First-principles data

At the SevenNet-0 (machine-learned potential) level, InScC (space group R-3m, no. 166) (remark: doubtful: it relaxed to a cell whose proportions differ from the given one's by over 8%) shows a cell volume (hexagonal axes, 18 atoms) of 313.7 Å³.
According to PBEsol, Sn2CuAu (space group P-3m1, no. 164) has a volume of the conventional unit cell of 244.6 Å³ and a number of formula units Z of 3.
At the r2SCAN level, Na3Ge3AsP2 (space group P3m1, no. 156) shows a volume of the unit cell (Z = 1) of 202.1 Å³ and a volume per atom of 22.46 Å³.
According to r2SCAN, Cu3K2CsP2 (space group R-3m, no. 166) has a volume of the conventional unit cell (hexagonal axes, 24 atoms) of 589.9 Å³.
At the r2SCAN level, CoNi2Ga (space group P4/mmm) shows a unit-cell volume (Z = 1) of 45.31 Å³.
At the PET-MAD-S 1.6+D3(BJ) (machine-learned potential) level, Bi6S2Se2Te5 (space group C2/m, no. 12) shows a cell volume V of 960.7 Å³, a number of formula units Z of 2 and a volume per atom of 32.02 Å³.
At the rev-vdW-DF2 level, W6IrNi (space group Pm-3) shows a cell volume V (8 atoms) of 120.6 Å³ and a volume per atom of 15.08 Å³.
At the r2SCAN level, Sc2Pd9Au (space group P4/mmm) shows a unit-cell volume of 187.9 Å³ and a number of atoms in the cell of 12.